Computed values

hexagonal Ba₁₂Cl₅F₁₉ (space group P6̄2m, hexagonal); HSE06; theoretical direct band gap: 7.45 eV; theoretical E_g^SOC: 7.40 eV